| compound | symmetry | theory | remark | result |
|---|---|---|---|---|
| strontium dialuminate | Pmn2_1 | r²SCAN | signs depend on the cell's orientation | optical-phonon contribution to the Pockels tensor element r33 3.85 pm/V; optical-phonon contribution to the Pockels tensor element r23 -1.57 pm/V; optical-phonon contribution to the Pockels tensor element r51 0.66 pm/V; optical-phonon contribution to the Pockels tensor element r42 -0.41 pm/V; optical-phonon contribution to the Pockels tensor element r13 0.25 pm/V |
| Ca2BiVO6 | Cmc2_1 | r²SCAN | signs depend on the cell's orientation | optical-phonon contribution to the Pockels tensor element r13 1.78 pm/V; optical-phonon contribution to the Pockels tensor element r23 1.24 pm/V; optical-phonon contribution to the Pockels tensor element r33 -0.36 pm/V; optical-phonon contribution to the Pockels tensor element r42 0.71 pm/V; optical-phonon contribution to the Pockels tensor element r51 0.22 pm/V |
| CaHfSi2O7 | C2 | r²SCAN | signs depend on the cell's orientation | optical-phonon contribution to the Pockels tensor element r41 1.81 pm/V; optical-phonon contribution to the Pockels tensor element r43 -1.52 pm/V; optical-phonon contribution to the Pockels tensor element r32 -0.92 pm/V; optical-phonon contribution to the Pockels tensor element r52 0.38 pm/V; optical-phonon contribution to the Pockels tensor element r63 0.39 pm/V; optical-phonon contribution to the Pockels tensor element r22 0.19 pm/V |
| indium monotelluride | R3m | r2SCAN and r2SCAN+rVV10 | signs depend on the cell's orientation | optical-phonon contribution to the Pockels tensor element r22 -0.16 pm/V; optical-phonon contribution to the Pockels tensor element r33 0.35 pm/V; optical-phonon contribution to the Pockels tensor element r51 0.23 pm/V; optical-phonon contribution to the Pockels tensor element r13 0.13 pm/V |
| Na5WO4N | Cmc2_1 | r²SCAN | signs depend on the cell's orientation | optical-phonon contribution to the Pockels tensor element r33 -0.87 pm/V; optical-phonon contribution to the Pockels tensor element r23 0.43 pm/V; optical-phonon contribution to the Pockels tensor element r42 -0.11 pm/V; optical-phonon contribution to the Pockels tensor element r51 -0.60 pm/V; optical-phonon contribution to the Pockels tensor element r13 -0.04 pm/V |
| ZnIn2Te2S2 | P1 | r2SCAN and r2SCAN+rVV10 | signs depend on the cell's orientation | optical-phonon contribution to the Pockels tensor element r63 -0.97 pm/V; optical-phonon contribution to the Pockels tensor element r52 -0.52 pm/V; optical-phonon contribution to the Pockels tensor element r41 -0.68 pm/V; optical-phonon contribution to the Pockels tensor element r43 0.66 pm/V; optical-phonon contribution to the Pockels tensor element r32 0.43 pm/V; optical-phonon contribution to the Pockels tensor element r33 0.53 pm/V |
| aluminum tetraoxycarbide | Cmc2_1 | r²SCAN | signs depend on the cell's orientation | optical-phonon contribution to the Pockels tensor element r33 -0.09 pm/V; optical-phonon contribution to the Pockels tensor element r23 -0.36 pm/V |